Crystal	Space group	System	Theory	Electronic specific heat coefficient [mJ/(mol K²)]
(110) TiIrCoAl surface	P4mm	film 4.3 angstroms in thickness	PBEsol+DMFT	8.508
Cu2CrSe4	I-42m	ε_[001] = +1%, uniaxial	PBEsol+DMFT	1.043
Ni3Cd	I4/mmm	-	PBEsol+DMFT	42.60
Co2Cu3Pt3	Pm	-	PBEsol+DMFT	154.80
ZrNiGe	Pnma	ε_[010] = +2%, uniaxial	PBEsol+DMFT	2.310
TiSn3S4Te4	C2	(100)-plane biaxial strain: -0.75%	PBEsol+DMFT	9.23
HfRuPdGa	I-4m2	-	PBEsol+DMFT	2.640
iron tetranitride (FeN4)	P-1	-	PBEsol+DMFT	5.480